Computed values

According to GW (G0W0@r²SCAN), Ba2MnS3 (#62) (remark: not the ground state) has a calculated band gap of 2.4 eV.
At the HSE06 level, FrLiHgS2 (#119) (applied [110]–[001] shear of +2.25%) shows a calculated band gap of 2.1 eV.